Calculated properties

## AlVW₂O₈ [#13]
r2SCAN+U results
vibrational Helmholtz free energy at 50 K: 76 meV/atom
vibrational Helmholtz free energy at 100 K: 75 meV/atom
vibrational Helmholtz free energy at 200 K: 69 meV/atom
vibrational Helmholtz free energy at 298 K: 56 meV/atom
vibrational Helmholtz free energy at 600 K: -18 meV/atom
vibrational Helmholtz free energy at 1000 K: -170 meV/atom

## AgCuHgSiSe₄ [#82]
r2SCAN results
band-gap shift per unit pressure: 40.8 meV/GPa
theoretical volume deformation potential of the band gap a_V: -2.45 eV
theoretical logarithmic volume derivative of the minimum direct bandgap: -2.45 eV
bulk modulus −V(∂P/∂V): 60.0 GPa

## Sc₂Fe₃Si [#194], V_Sc⁰, scandium-rich environment
r2SCAN results
formation energy before relaxation: 3.75 eV
change in net magnetic moment: 1.1 Bohr magnetons

## In2TeSe5 [P1]
r2SCAN+rVV10 results
average volume per atom: 28.5 Å^3/atom

## Y₂ScFe₉ [#166]
r2SCAN results
formation enthalpy: 0.02 eV atom⁻¹

## Zr2Au6Zn [C2/m]
r2SCAN results
ω_p: 3.59 eV
rms Fermi velocity ⟨v_F²⟩^(1/2): 5.05 ×10⁵ m/s
ρ_0λ product: 21.8 ×10⁻¹⁶ Ω m²
minimum plasma energy ħω_p: 3.18 eV
maximum Drude plasma frequency: 4.25 eV
product of resistivity and electron mean free path along the most favourable axis: 17.2 ×10⁻¹⁶ Ω m²

## Ni6CrO8 [Cmmm]
r2SCAN+U+rVV10 results
magnetic moment: 0.27 μ_B/atom

## Bi3(TeO6)(BO3) [P63]
r2SCAN0 results
formation enthalpy: -1.49 eV atom⁻¹